At the r²SCAN level, Hf$_{2}$CrRh (P4/mmm) shows a unit cell volume of 67.70 Å³, a number of atoms in the cell of 4 and a volume per atom of 16.93 Å³.
At the MACE-MPA-0 (machine-learned potential) level, Pd$_{2}$Pt$_{2}$Ni$_{4}$SiGe$_{3}$ (Pm) shows a conventional cell volume of 164.0 Å³ and a number of formula units Z of 1.
At the r²SCAN level, VW$_{8}$O$_{25}$ (P2) shows a cell volume (34 atoms) of 467.8 Å³.
At the r2SCAN+SOC level, Al$_{2}$B$_{2}$P$_{3}$N (P3m1) shows a conventional cell volume of 106.5 Å³ and a number of formula units Z of 1.
According to MACE-MPA-0 (machine-learned potential), A15 Zr$_{3}$Au has a volume of the unit cell of 164.9 Å³, a number of formula units Z of 2 and a volume per atom of 20.61 Å³.
At the MACE-MPA-0 (machine-learned potential) level, In$_{2}$AlP$_{3}$ (P3m1) shows a cell volume V (Z = 1) of 147.2 Å³.
At the r2SCAN+rVV10 level, Rb$_{3}$Ce$_{2}$ThS$_{6}$ (C2/m) shows a conventional cell volume (24 atoms) of 701.3 Å³ and a volume per atom of 29.22 Å³.
At the r²SCAN level, La$_{8}$Ti$_{3}$W$_{13}$O$_{51}$ (P3m1) shows a volume of the conventional unit cell of 984.8 Å³, a number of formula units Z of 1 and a volume per atom of 13.13 Å³.
According to GGA-PBEsol, AgSb$_{3}$ (R$\bar{3}$m) has a volume of the conventional unit cell (hexagonal axes) of 305.9 Å³ and a number of formula units Z of 3.
At the PET-MAD-S 1.6 (machine-learned potential) level, HgRh$_{2}$O$_{4}$ (Fd$\bar{3}$m) shows a cell volume V of 699.2 Å³ and a number of atoms in the cell of 56.
According to r²SCAN, K$_{3}$(B$_{12}$H$_{12}$)Br (R$\bar{3}$m) has a cell volume (hexagonal axes, Z = 3) of 954.2 Å³ and a volume per atom of 11.36 Å³.
At the r²SCAN level, CsTiO(NO$_{3}$)$_{3}$ (P2$_{1}$) shows a cell volume (30 atoms) of 486.3 Å³.
At the r²SCAN level, MoCo$_{2}$Ni (I$\bar{4}$m2) shows a cell volume of 93.63 Å³, a number of formula units Z of 2 and a volume per atom of 11.70 Å³.
According to r²SCAN, InAlWO6 (P-31c) has a cell volume V (Z = 2) of 198.4 Å³.
According to rigid-ion Morse (force field), Ba2MgO3 (C2/c) has a unit-cell volume of 846.2 Å³ and a number of formula units Z of 8.
At the HSE level, YAuAgAl (Imm2) shows a volume of the conventional unit cell of 157.3 Å³ and a number of atoms in the cell of 8.